Computed values

Crystal  Symmetry  Theory  Result
Ga4NAs2P  R3m  DFT-PBEsol  volume of the unit cell (hexagonal axes, 24 atoms) 458.2 Å³
BiMnS2Cl  Pnma  DFT-r2SCAN  volume of the unit cell 452.6 Å³; number of atoms in the cell 20
Tl3DyY2Se6  C2/m  r2SCAN+rVV10  volume of the unit cell 684.0 Å³; number of atoms in the cell 24
W7Cu  C2/m  EAM (force field)  volume of the unit cell 250.3 Å³; number of formula units Z 2
Hf3InN  Pm-3m  DFT-r2SCAN  volume of the unit cell 88.29 Å³; number of formula units Z 1
Sr2NiSbO6  Fm-3m  optB88-vdW  volume of the unit cell (Z = 4) 502.2 Å³; volume per atom 12.56 Å³
C7H3N2NaO6  P3121  r2SCAN+rVV10  volume of the unit cell (Z = 3) 615.0 Å³
EuCo4Sb3  P4/mmm  DFT-PBEsol  volume of the unit cell 141.7 Å³; number of formula units Z 1
SrCaO2  P-3m1  DFT-PBEsol  volume of the unit cell 119.9 Å³; number of formula units Z 2; volume per atom 14.99 Å³
Zr2TiVN4  P3m1  HISS  volume of the unit cell (8 atoms) 82.54 Å³
Mg6Ga2As2Se5  R-3m  r2SCAN+rVV10  volume of the unit cell (hexagonal axes, 45 atoms) 922.5 Å³
TiTaO4  Cmmm  WC  volume of the unit cell 132.9 Å³; number of formula units Z 2
Ag2PdCl5  Cmcm  r2SCAN+rVV10  volume of the unit cell (32 atoms) 772.2 Å³; volume per atom 24.13 Å³
K4Ag2O  I4/mmm  r2SCAN+rVV10  volume of the unit cell 461.0 Å³; number of atoms in the cell 14; volume per atom 32.93 Å³
ScAuCd  P4/mmm  optB88-vdW  volume of the unit cell 118.5 Å³; number of atoms in the cell 6
BaCu2Al  R-3m  DFT-r2SCAN  volume of the unit cell (hexagonal axes) 275.6 Å³; number of atoms in the cell 12
Sc4GeS2  Cmcm  DFT-r2SCAN  volume of the unit cell 543.8 Å³; number of atoms in the cell 28; volume per atom 19.42 Å³
Ag4Br2I3Cl3  Cm  rVV10  volume of the unit cell 699.9 Å³; number of formula units Z 2
Rb3K3Au2O2  P-4m2  AM05  volume of the unit cell 312.7 Å³; number of atoms in the cell 10; volume per atom 31.27 Å³
GeBi2As2I2  R-3m  rev-vdW-DF2  volume of the unit cell (hexagonal axes, 21 atoms) 635.6 Å³
LaLuAl2O6  R32  DFT-r2SCAN  volume of the unit cell (hexagonal axes) 313.5 Å³; number of formula units Z 3
HgCu2SiS2Se2  Fmm2  DFT-r2SCAN  volume of the unit cell (32 atoms) 667.4 Å³
BaFeO4  Pnma  DFT-r2SCAN  volume of the unit cell 364.1 Å³; number of formula units Z 4
LiBa2AgPo4  P-4m2  r2SCAN+rVV10  volume of the unit cell (Z = 1) 268.6 Å³; volume per atom 33.58 Å³
MgPb2Se2Te  Imm2  MACE-MPA-0 (machine-learned potential)  volume of the unit cell (12 atoms) 348.8 Å³; volume per atom 29.07 Å³
Ge3C  P3m1  DFT (LDA)  volume of the unit cell 67.42 Å³; number of atoms in the cell 4; volume per atom 16.86 Å³
α-GeTe  R3m  SCAN  volume of the unit cell (hexagonal axes, Z = 3) 159.9 Å³
SnSi7  P-4m2  DFT-r2SCAN  volume of the unit cell 173.6 Å³; number of formula units Z 1; volume per atom 21.71 Å³
GeSi2  I-4m2  DFT-r2SCAN  volume of the unit cell (Z = 4) 250.7 Å³; volume per atom 20.89 Å³
sodium metaborate (NaBO2)  R-3c  DFT-r2SCAN  volume of the unit cell (hexagonal axes) 778.3 Å³; number of formula units Z 18
La3Al2Sn4  C2/m  DFT-r2SCAN  volume of the unit cell 497.3 Å³; number of formula units Z 2
Bi2AsS2  C2/m  DFT-r2SCAN  volume of the unit cell (Z = 4) 531.2 Å³